According to PBEsol, In2AlN3 (Cm, no. 8) has a unit cell volume of 328.6 Å³, a number of formula units Z of 4 and a volume per atom of 13.69 Å³.
At the r2SCAN level, ScNb5C6 (C2/m, no. 12) shows a unit cell volume of 272.6 Å³ and a number of formula units Z of 2.
At the SCAN+rVV10 level, Ba2Ca3Ge (R-3m, no. 166) shows a volume of the unit cell (hexagonal axes, Z = 3) of 716.8 Å³.
At the HSE06 level, SrCO3 (R32, no. 155) shows a volume of the conventional unit cell (hexagonal axes, Z = 3) of 219.3 Å³.
At the HISS level, Nb2Au (C2/m, no. 12) shows a volume of the conventional unit cell (Z = 4) of 211.9 Å³.
At the r2SCAN level, AsN3S20Cl4 (P1, no. 1) shows a cell volume of 843.6 Å³, a number of formula units Z of 1 and a volume per atom of 30.13 Å³.
At the PBE+D3(BJ) level, ilmenite-type MgSnO3 shows a volume of the unit cell (hexagonal axes) of 352.1 Å³, a number of atoms in the cell of 30 and a volume per atom of 11.74 Å³.
According to PBEsol, RbInC2O6 (R-3, no. 148) has a cell volume V (hexagonal axes, Z = 3) of 421.3 Å³.
At the r2SCAN level, CsIn5Te8 (I-4m2, no. 119) shows a cell volume of 1099 Å³, a number of atoms in the cell of 28 and a volume per atom of 39.25 Å³.
According to PBEsol, Na5Li3O4 (P-43m) has a conventional cell volume of 145.0 Å³ and a number of formula units Z of 1.
At the LDA level, InBP2 (R3m) shows a volume of the conventional unit cell (hexagonal axes, Z = 3) of 210.6 Å³ and a volume per atom of 17.55 Å³.
According to Stillinger-Weber (force field), ordered HgTe0.75Se0.25 (P-43m, no. 215) has a unit cell volume (8 atoms) of 258.0 Å³ and a volume per atom of 32.25 Å³.
According to PBEsol, TiNi2Pt (P4/mmm, no. 123) has a volume of the unit cell of 50.01 Å³ and a number of formula units Z of 1.
According to r2SCAN+rVV10, GaBN2 (Pmma) has a unit cell volume of 93.09 Å³ and a number of formula units Z of 2.
According to r2SCAN, Y2Zn15Ga2 (R-3m, no. 166) has a unit-cell volume (hexagonal axes, 57 atoms) of 892.6 Å³.
At the PBEsol level, YNiO3 (R-3c, no. 167) shows a conventional cell volume (hexagonal axes) of 304.8 Å³, a number of atoms in the cell of 30 and a volume per atom of 10.16 Å³.
According to PBEsol, Pt3Ag2CdH2 (P4/mmm, no. 123) has a unit cell volume of 102.9 Å³ and a number of atoms in the cell of 8.
According to r2SCAN, Pr2ReC2 (Pnma, no. 62) has a unit cell volume of 375.2 Å³ and a number of formula units Z of 4.
At the LDA level, Pb6S3SeTe2 (C2/m, no. 12) shows a conventional cell volume (Z = 2) of 655.4 Å³.
According to HSE06+D3, Ti8OsCu2Te (C2/m, no. 12) has a volume of the unit cell (24 atoms) of 361.7 Å³.
According to r2SCAN, HfTa(PO4)3 (R3c) has a volume of the unit cell (hexagonal axes) of 1500 Å³ and a number of formula units Z of 6.
According to mBEEF, SrCaSn3O8 (Cm, no. 8) has a volume of the unit cell of 380.3 Å³, a number of formula units Z of 2 and a volume per atom of 14.63 Å³.
At the r2SCAN level, Cu2ZnGeS3Te (Cm, no. 8) shows a volume of the conventional unit cell of 327.4 Å³, a number of atoms in the cell of 16 and a volume per atom of 20.46 Å³.
According to r2SCAN+rVV10, HfRu2Te6 (Pnnm, no. 58) has a conventional cell volume (Z = 2) of 448.9 Å³.
At the r2SCAN+rVV10 level, Tl2NpBr6 (P-31m, no. 162) shows a unit cell volume of 347.9 Å³, a number of atoms in the cell of 9 and a volume per atom of 38.66 Å³.
At the r2SCAN level, CsRbY2Ti3O10 (P-1, no. 2) shows a volume of the conventional unit cell (Z = 2) of 470.2 Å³.
At the mBEEF level, BaNiSi2 (R3m, no. 160) shows a unit cell volume (hexagonal axes) of 247.5 Å³, a number of formula units Z of 3 and a volume per atom of 20.62 Å³.
At the PET-OMAD-S (machine-learned potential) level, Al4N3As (Pmm2) shows a cell volume (8 atoms) of 101.4 Å³.
According to r2SCAN+rVV10, Fr3Ag2Br7 (I4/mmm, no. 139) has a unit cell volume of 835.2 Å³, a number of formula units Z of 2 and a volume per atom of 34.80 Å³.
At the r2SCAN level, rhombohedral BiAlO3 shows a cell volume (hexagonal axes) of 332.7 Å³ and a number of atoms in the cell of 30.
According to r2SCAN, KNa2CuO2 (I4/mmm, no. 139) has a volume of the conventional unit cell (12 atoms) of 194.2 Å³.
At the EAM (force field) level, W2Pt6CuAg3 (I4mm, no. 107) shows a conventional cell volume of 369.6 Å³ and a number of formula units Z of 2.